First-principles data

With r2SCAN+U, we obtain for MnFe<sub>6</sub>In<sub>3</sub>GaTiO<sub>18</sub>(11-20) (P312, #149) a surface energy σ of 1.12 J/m^2.

With RPBE, we obtain for Li<sub>3</sub>Sr<sub>2</sub>Bi(11-20) (R-3m, #166) (remark: on (11−20), next to Li and Sr) a dissociative adsorption barrier of gas-phase N<sub>2</sub> (RPBE) of 0.05 eV, a RPBE energy barrier for N<sub>2</sub> dissociation from the molecularly adsorbed state of 1.07 eV and a DFT-RPBE energy of side-by-side N<sub>2</sub> dissociation products of -1.91 eV.

Calculations on CuAu(101) bonded to SrMoO<sub>4</sub>(001) with r2SCAN+rVV10 (remark: this method failed a lab check: a work of adhesion's change between two substrates) yield a W<sub>sep</sub> of 0.540 J/m^2, a work of adhesion W<sub>ad</sub> (at most 2γ_metal) of 0.536 J/m^2 and a contact angle of 128 °.

With DFT-r2SCAN, we obtain for Pt<sub>2</sub>CuGa (P4/mmm, #123) a shortest Pt–Cu bond length of 2.66 Å and a shortest Pt–Ga bond length of 2.66 Å.

With DFT-r2SCAN, we obtain for gallium vanadate (GaVO<sub>4</sub>) (I-4, #82) a Li insertion capacity of 140 mAh/g.

With DFT-HSE06, we obtain for O vacancy in TiSnO3 (I4/m) (site 8h at 0.05 0.76 0) (remark: further charges may be stable; By its imaginary polar vibration the perfect crystal would distort at 0 K, and these numbers are for the undistorted form) a trap level E<sub>t</sub> − E<sub>v</sub> (+2/+1) of 1.60 eV, a trap depth E<sub>c</sub> − E<sub>t</sub> (+2/+1) of 0.55 eV, a trap level E<sub>t</sub> − E<sub>v</sub> (+1/0) of 2.07 eV and a trap depth E<sub>c</sub> − E<sub>t</sub> (+1/0) of 0.08 eV.

Calculations on Pr<sub>3</sub>Be<sub>4</sub>Si<sub>4</sub> (Immm, #71) with DFT-r2SCAN (remark: 4f moments left out) yield a total magnetic moment per atom of 0.00 Bohr magnetons per atom.

With r2SCAN with HSE06 band edges, we obtain for Eu<sub>Tm</sub> in Ba<sub>2</sub>TmNbO<sub>6</sub> (Fm-3m, #225) (remark: 4f levels left out) a trap level E<sub>t</sub> − E<sub>v</sub> (+2/+1) of 0.72 eV, a trap depth E<sub>c</sub> − E<sub>t</sub> (+2/+1) of 3.78 eV, a trap level E<sub>t</sub> − E<sub>v</sub> (+1/0) of 1.17 eV, a trap depth E<sub>c</sub> − E<sub>t</sub> (+1/0) of 3.33 eV, a trap level E<sub>t</sub> − E<sub>v</sub> (0/-1) of 3.46 eV and a trap depth E<sub>c</sub> − E<sub>t</sub> (0/-1) of 1.04 eV.

With DFT-HSE06, we obtain for K<sub>3</sub>Tl<sub>4</sub>InBr<sub>8</sub> (R-3m, #166) a calculated band-gap energy (incl. SOC) of 2.34 eV.

Calculations on Ca<sub>4</sub>BiSe<sub>2</sub>Cl (I4/mmm, #139) with DFT-PBEsol (remark: doubtful) yield a harmonic average of the effective mass of holes over crystal directions of 0.350 m₀.

Calculations on Ca<sub>4</sub>IrPt (C2/c, #15) with DFT-r2SCAN yield a ΔE<sub>f</sub> of -0.59 eV per atom.

With r2SCAN+rVV10 shifted to the HSE06 gap, we obtain for C12H12O2 (P21/c) a static index of refraction (electronic only) of 1.86, a high-frequency dielectric constant of 3.44, an index of refraction at 589 nm of 1.94, a static electronic birefringence of 0.234, a birefringence Δn at 589 nm of 0.282 and an Abbe number of 13.

With r2SCAN shifted to the HSE06 gap, we obtain for NaSrNb<sub>2</sub>O<sub>6</sub>F (I-4m2, #119) a static index of refraction (electronic only) of 1.89, a high-frequency dielectric constant of 3.59, an index of refraction at 589 nm of 1.94, a static electronic birefringence of 0.023, a birefringence Δn at 589 nm of 0.041 and an Abbe number of 27.

Calculations on C<sub>42</sub>H<sub>24</sub>N<sub>16</sub>Se<sub>2</sub> (P-1, #2) with r2SCAN+rVV10 yield a ΔE<sub>f</sub> of 0.15 eV per atom.

Calculations on Sc<sub>2</sub>RhCu (Fm-3m, #225) with DFT-r2SCAN yield an absorption cross section per particle volume (C<sub>abs</sub>/V) for a small sphere immersed in water, 400 to 700 nm of 23 μm²/μm³ and an absorption cross section per particle volume (C<sub>abs</sub>/V) for a small sphere immersed in water, 700 to 1350 nm of 8.4 μm²/μm³.

Calculations on CaTi3(BO3)4 (C2) with r2SCAN+U yield a T<sub>CW</sub> of -2.7 K.

With r2SCAN+rVV10 with HSE06 band edges, we obtain for As<sub>Te</sub> in digallium pentatelluride (Ga<sub>2</sub>Te<sub>5</sub>) (I4/m, #87) (Wyckoff site 8h, x = 0.19, y = 0.33, z = 0, growth conditions giving the lowest defect formation energy) a ΔH<sub>f</sub> (E<sub>F</sub> = E<sub>VBM</sub> + E<sub>g</sub>/2) of 0.45 eV.

Calculations on Sr<sub>2</sub>Rh<sub>3</sub>AuBi<sub>4</sub> (P-4m2, #115) with r2SCAN+rVV10 yield a 6p orbital population per Bi atom (occupied states) of 3.5 and a barycentre of the filled part of the Bi 6p band referenced to the Fermi energy of -3.31 eV.

Calculations on Ge<sub>S</sub> in rocksalt magnesium sulfide (Fm-3m, #225) with r2SCAN, against HSE06's band edges yield a defect emission peak energy of 1.24 eV and a classical capture barrier height in the configuration coordinate diagram of 0.57 eV.

Calculations on Zr<sub>2</sub>Sn (I4/mcm, #140) with DFT-PBEsol yield a ΔE<sub>f</sub> of -0.50 eV per atom.

Calculations on Rb4Ce3S8 (R-3m) with r2SCAN+rVV10 yield a m<sub>e</sub>* (DOS) of 39 m₀, an effective density of states in the conduction band at room temperature of 6e+21 cm⁻³, a gap to the next-higher conduction band of 0.00 eV, an effective mass of a hole (m*<sub>h</sub>) of 2.2 m₀, a m<sub>dh</sub>* of 6.4 m₀ and a N<sub>V</sub> (300 K) of 4.1e+20 cm⁻³.

With LDA+SOC, we obtain for a sheet of ordered W<sub>0.5</sub>Mo<sub>0.5</sub>O<sub>3</sub> (biaxial in-plane strain ε = +1.6%) a m<sub>e</sub>* of 0.71 m₀.

With DFT-r2SCAN, we obtain for ScTi<sub>2</sub>N<sub>3</sub>(010) (Immm, #71) (ScTi<sub>2</sub>N<sub>3</sub> termination above ScTi<sub>2</sub>N<sub>3</sub>) a work function φ of 2.46 eV.

With DFT-r2SCAN, we obtain for BaSnNbN<sub>3</sub> (I4mm, #107) a ΔE<sub>f</sub> of -0.80 eV per atom.

Calculations on BaAgP (P6<sub>3</sub>/mmc, #194) with r2SCAN+rVV10 yield an energy separation ΔE to the next valence band of 0.00 eV.

With r2SCAN+rVV10, we obtain for HfSn<sub>2</sub>S<sub>4</sub>Se<sub>2</sub> (P-3m1, #164) (remark: without LO-TO splitting) a highest optical phonon frequency at Γ of 339 cm⁻¹.

Calculations on Ni<sub>4</sub>AgSn<sub>2</sub>Sb (I4/mmm, #139) with DFT-r2SCAN yield a calculated band gap of 0.00 eV.

Calculations on CsAmPS<sub>4</sub> (P2<sub>1</sub>/m, #11) with r2SCAN+rVV10 yield a cell volume per atom of 26.6 Å^3/atom.

With r2SCAN+U, we obtain for CoGaCrO<sub>4</sub> (P4<sub>1</sub>22, #91) a m<sub>e</sub>* in the ab plane of 1.3 m₀ and an electron effective mass along [001] of 5.9 m₀.

With DFT-r2SCAN, we obtain for ordered Ba<sub>0.5</sub>Sr<sub>0.5</sub>Mg (Cm, #8) a Ba 5d partial density of states at the Fermi level per eV per Ba atom of 1.08 and a Sr 4d partial density of states at the Fermi level per eV per Sr atom of 0.96.

With DFT (LDA), we obtain for NaHSe (I4mm) a m<sub>e</sub>* of 0.25 m₀.

Calculations on cubic KMnF<sub>3</sub>(111)/4H SiC(10-10) with r2SCAN+rVV10 yield a W<sub>sep</sub> of 2.06 J/m^2, a d<sub>min</sub> (film–substrate) of 1.62 Å and an interfacial dipole energy of -0.742 eV.